Simulation summary

Crystal & Symmetry & Functional & Absorption cross section per unit volume of a small sphere in water from 400 to 700 nm [μm²/μm³] & Absorption cross section per unit volume of a small sphere in water from 700 to 1350 nm [μm²/μm³] \\
\hline
hexagonal Bi2Hf3IrZr3 & P-62m & r2SCAN & 15 & 4.6 \\